Calculated properties

crystalline PtRu on an amorphous hafnium oxide substrate, with 2 O/nm² at the interface
functional: r²SCAN with HSE06 band edges
remark: a learned potential made the glass; doubtful
hole barrier height: 2.705 eV

amorphous Si₀.₆Be₀.₄O₀.₉₇N₀.₄₂/4H-SiC
functional: r²SCAN with hybrid band edges
remark: a learned potential made the glass
hole tunneling barrier: 1.332 eV

crystalline titanium carbide on an amorphous zirconia substrate
functional: r²SCAN with HSE06 band edges
remark: a learned potential made the glass; doubtful
hole barrier height: 3.127 eV

W3Ta on amorphous HfO2
functional: r²SCAN with HSE06 band edges
remark: a learned potential made the glass; doubtful
hole barrier height: 4.06 eV

crystalline Re on amorphous HfO2 with 7 O/nm² between them
functional: r²SCAN with HSE06 band edges
remark: a learned potential made the glass; doubtful
hole barrier height: 3.089 eV

B2 PrMg(111) on top of rhombohedral bismuth selenide (0001)
functional: r²SCAN+rVV10 with HSE06 band edges
remark: this method failed a lab check: a barrier's change between two metals on one substrate; 4f levels left out
hole barrier height: 0.75 eV